With r2SCAN, we obtain for NiHf5TmTe2 (#38) a unit-cell volume (Z = 2) of 378.2 Å³ and a volume per atom of 21.01 Å³.
Calculations on GaMo2Ta (#123) with WC yield a unit cell volume of 63.10 Å³ and a number of atoms in the cell of 4.
Calculations on PbLaPI2 (#187) with r2SCAN+rVV10 yield a volume of the unit cell (Z = 1) of 229.4 Å³.
Calculations on Y5N4 (#166) with HSE06+D3(BJ) yield a conventional cell volume (hexagonal axes, 27 atoms) of 432.9 Å³.
Calculations on AlN (#225) with PBE yield a cell volume V of 68.08 Å³ and a number of atoms in the cell of 8.
With r2SCAN+rVV10, we obtain for Cs2TeO4 (#62) a unit cell volume of 642.0 Å³ and a number of formula units Z of 4.
Calculations on Hg2BaLi3 (#191) with PBEsol yield a unit-cell volume of 142.9 Å³ and a number of atoms in the cell of 6.
Calculations on Pr5Co19B6 (P6/mmm) with r2SCAN yield a unit cell volume of 377.7 Å³ and a number of atoms in the cell of 30.